tetragonal CeCd$_3$ (I4/mmm, tetragonal) | GGA-PBEsol | unit cell volume: 183.2 Å³ | number of formula units Z: 2 | volume per atom: 22.90 Å³
rhombohedral Y$_2$CTe (R-3m, rhombohedral) | r²SCAN | volume of the conventional unit cell (hexagonal axes, 12 atoms): 268.9 Å³
orthorhombic Fe$_2$B$_2$Si (Cmcm, orthorhombic) | GGA-PBE | cell volume V (Z = 4): 183.6 Å³
orthorhombic ZrH$_2$S (Pmmn, orthorhombic) | r²SCAN | cell volume: 88.32 Å³ | number of formula units Z: 2
rocksalt lithium bromide (Fm-3m, cubic) | GGA-PBE | conventional cell volume (8 atoms): 167.5 Å³
rhombohedral tin ditelluride (R-3m, rhombohedral) | r²SCAN+rVV10 | cell volume (hexagonal axes): 565.2 Å³ | number of atoms in the cell: 18
MoWN2 (Pmm2) | GGA-PBE | volume of the conventional unit cell: 41.13 Å³ | number of formula units Z: 1
cubic Mg$_2$PdIn (F-43m, cubic) | MACE-MPA-0 (machine-learned potential) | unit cell volume (Z = 4): 297.0 Å³
orthorhombic WCrSi$_4$ (Cmmm, orthorhombic) | GGA-PBE | unit cell volume: 155.0 Å³ | number of formula units Z: 2 | volume per atom: 12.92 Å³
hexagonal LiEuF$_3$ (P6$_3$/mmc, hexagonal) | r²SCAN+rVV10 | volume of the unit cell: 145.2 Å³ | number of formula units Z: 2
orthorhombic BeAlRhO$_4$ (Pnma, orthorhombic) | HSE06 | unit cell volume: 247.5 Å³ | number of formula units Z: 4
tetragonal ordered Ga$_{0.75}$Al$_{0.25}$P (I-42m, tetragonal) | HSE06 | cell volume (16 atoms): 326.7 Å³ | volume per atom: 20.42 Å³
monoclinic Pd$_5$Ag (C2/m, monoclinic) | r²SCAN+D3(BJ)-ATM | unit cell volume: 181.6 Å³ | number of atoms in the cell: 12 | volume per atom: 15.13 Å³
tetragonal Li$_2$CuAsS$_4$ (I-42m, tetragonal) | GGA-PBEsol | cell volume (Z = 2): 302.3 Å³
rhombohedral AgRhSe$_2$ (R-3m, rhombohedral) | LDA | volume of the conventional unit cell (hexagonal axes): 217.0 Å³ | number of atoms in the cell: 12 | volume per atom: 18.09 Å³
rhombohedral ordered Mg$_{0.2}$Hg$_{0.8}$O (R3m, rhombohedral) | MACE-MPA-0 (machine-learned potential) | cell volume (hexagonal axes): 514.8 Å³ | number of atoms in the cell: 30 | volume per atom: 17.16 Å³